First-principles data

[r2SCAN+rVV10] a-Al-Ti-O (cation ratio Al:Ti = 87:13) (remark: a learned potential made the glass): vibrational entropy at 300 K = 1.62 k_B per atom, zero-point energy = 89.2 meV/atom
[DFT-r2SCAN] TiNbMn4 (R3m): cohesive energy = 4.05 eV/atom, states at Fermi level = 0.85 per eV per atom, unenhanced Sommerfeld coefficient = 11.94 mJ/(mol K²), density = 7.09 g/cm³
[PBEsol+DMFT] tetragonal tantalum iron silicide Ta2FeSi2 (P4/mbm, no. 127): electronic heat capacity coefficient γ = 2.055 mJ/(mol K²)
[DFT-r2SCAN] Mg3Rh3Sb (R-3m): energy above hull = 41 meV/atom, cohesive energy = 4.00 eV/atom, states at Fermi level = 0.46 per eV per atom, unenhanced Sommerfeld coefficient = 7.63 mJ/(mol K²), density = 7.01 g/cm³, formation energy with spin-orbit coupling = -0.567 eV/atom